{"compound": "tetragonal Li8PbHg4Sn3Te16", "space_group": "P-4", "system": "copper in an interstitial position (Cu_i)", "method": "r²SCAN+rVV10", "remark": "with one Li atom pushed out of its site", "ΔV_rel(Cu_i) [Å3]": -7.2}